[r²SCAN] Ba5 C2 Cu1 O2 (No. 12): average volume per atom = 28 Å^3/atom
[r²SCAN] O6 Pa1 Rb6 (No. 148): average volume per atom = 22 Å^3/atom